[r2SCAN meta-GGA] TaW2 intermetallic (P42/mmc): cell volume (Z = 8) = 402.5 Å³
[r2SCAN meta-GGA] Ga4B3As7 (R3m): unit-cell volume (hexagonal axes) = 790.7 Å³, number of formula units Z = 3, volume per atom = 18.83 Å³
[r2SCAN meta-GGA] CuScS2 (copper scandium sulfide) (P1): unit cell volume = 366.4 Å³, number of atoms in the cell = 20
[r2SCAN meta-GGA] Tl2CuInF6 (thallium copper indium fluoride) (Fm-3m): unit-cell volume = 628.8 Å³, number of formula units Z = 4
[PET-OMat-S (machine-learned potential)] manganese monoselenide (P63/mmc) (remark: not the ground state): cell volume (Z = 2) = 76.49 Å³
[DFT (PBEsol)] In2Al4N5P (P3m1): volume of the conventional unit cell (12 atoms) = 161.3 Å³
[DFT (PBEsol)] PtCoSi2 (platinum cobalt silicide) (P21): cell volume V (8 atoms) = 99.46 Å³
[HSE06 hybrid DFT] HfZrMo4 intermetallic (F-43m): unit cell volume = 429.1 Å³, number of formula units Z = 4